Computed values

monoclinic SbBO<sub>3</sub> in Pc, monoclinic; r2SCAN+D4; volume of the conventional unit cell (Z = 2): 138.4 Å³; volume per atom: 13.84 Å³
Ta4BeSi in P4/nbm; DFT (PBE); unit-cell volume (Z = 2): 186.7 Å³